CdTe(110) contacted by LaRh2(110)
functional: r²SCAN+rVV10 with HSE06 band edges
remark: this method failed a lab check: a barrier's change between two metals on one substrate
n-SBH: 0.173 eV
p-SBH: 1.12 eV